DFT results

FeP4 (space group C2221)
functional: HSE06 with spin-orbit coupling
linear coefficient of the conduction edge's spin splitting in HSE06: 0.38 eV Å
overall share of the conduction edge's spins on one axis in HSE06: 100 %
excess of the least direct gap over the band gap with spin-orbit coupling in HSE06: 0.35 eV
overall share of the valence edge's spins on one axis in HSE06: 70 %
valley splitting of the valence edge in HSE06: 0.000 meV
share of Rashba's pattern in the conduction edge's spins in HSE06: 0.00 %